DFT results

Crystal	Symmetry	Functional	Remark	Result
TiPd	Pnma	r2SCAN	-	unit cell volume 124.7 Å³; number of atoms in the cell 8
In2YAlN4	Pm	PBEsol	-	unit cell volume (Z = 1) 117.3 Å³
Li3Fe2(PO4)3	P21/c	r²SCAN+U	-	unit cell volume (Z = 4) 904.8 Å³
Mn2AlPt	P4/mmm	r2SCAN	not the ground state	unit cell volume (Z = 1) 57.73 Å³; volume per atom 14.43 Å³
Cd3S2Te	P63mc	r²SCAN+rVV10	-	unit cell volume (12 atoms) 336.0 Å³
SrScAgTe3	Cmcm	PBEsol	-	unit cell volume 670.2 Å³; number of atoms in the cell 24; volume per atom 27.93 Å³
Ti3PdC	Cmcm	r2SCAN	-	unit cell volume (20 atoms) 283.0 Å³
Y6C3Br4Cl2	P-1	PET-MAD-S 1.6+D3(BJ) (machine-learned potential)	-	unit cell volume 347.8 Å³; number of formula units Z 1
BaFe3(CO3)4	R3	r²SCAN+U	-	unit cell volume (hexagonal axes) 679.2 Å³; number of formula units Z 3
Li6YLuBi4	C2/m	BLYP	-	unit cell volume (24 atoms) 568.7 Å³; volume per atom 23.70 Å³
AgCuAl2S4	I-42m	HSE06	-	unit cell volume 319.0 Å³; number of atoms in the cell 16
SrMg2As2O8	R-3	r2SCAN	-	unit cell volume (hexagonal axes) 472.8 Å³; number of formula units Z 3; volume per atom 12.12 Å³
CaMgSn2Al	I-4m2	PBEsol	-	unit cell volume (10 atoms) 253.2 Å³; volume per atom 25.32 Å³
Sr3CaTa2O9	P21/c	r2SCAN	-	unit cell volume 823.8 Å³; number of atoms in the cell 60; volume per atom 13.73 Å³
Ba2OI2	Ibam	MACE-MPA-0 (machine-learned potential)	-	unit cell volume 746.2 Å³; number of formula units Z 4
Bi2Sb2STe5	C2/m	PET-MAD-S 1.6+D3(BJ) (machine-learned potential)	-	unit cell volume 650.9 Å³; number of formula units Z 2
EuAu4As4P2	C2/c	PBE+U	-	unit cell volume 964.0 Å³; number of formula units Z 4
Zn7STe6	I-4m2	PET-OMat-S (machine-learned potential)	-	unit cell volume (28 atoms) 786.5 Å³; volume per atom 28.09 Å³
copper monobromide	P63/mmc	GFN1-xTB (tight binding)	-	unit cell volume 90.21 Å³; number of atoms in the cell 4
RbLiCdF6	P312	PET-MAD-S 1.6 (machine-learned potential)	-	unit cell volume 153.8 Å³; number of atoms in the cell 9
Cu5InP	P4/mmm	r2SCAN	-	unit cell volume (7 atoms) 95.76 Å³
WAl4	Cm	r2SCAN	-	unit cell volume (Z = 6) 474.4 Å³
NaPdF3	Pnma	r2SCAN	-	unit cell volume (Z = 4) 262.4 Å³; volume per atom 13.12 Å³
dicobalt nitride	Pnnm	r2SCAN	-	unit cell volume (6 atoms) 54.96 Å³; volume per atom 9.160 Å³
BaHfN2	P4/nmm	PET-OMAD-S (machine-learned potential)	-	unit cell volume 140.4 Å³; number of formula units Z 2; volume per atom 17.55 Å³
Ba2GeO2S2	P21/m	r2SCAN	-	unit cell volume (14 atoms) 315.7 Å³; volume per atom 22.55 Å³
AgSe	R-3m	r²SCAN+D4	-	unit cell volume (hexagonal axes, Z = 6) 297.4 Å³; volume per atom 24.78 Å³
In2BAlN4	Pm	PBE	-	unit cell volume 96.66 Å³; number of atoms in the cell 8; volume per atom 12.08 Å³
Sc7As4Te3	R-3m	PBEsol	-	unit cell volume (hexagonal axes) 910.6 Å³; number of atoms in the cell 42; volume per atom 21.68 Å³
CaZn2N2	P-3m1	rVV10	-	unit cell volume (Z = 1) 63.90 Å³
Sc2Se	P63mc	LDA	-	unit cell volume 127.3 Å³; number of atoms in the cell 6
ZrSi4C5	I-4	PBE	-	unit cell volume 230.9 Å³; number of formula units Z 2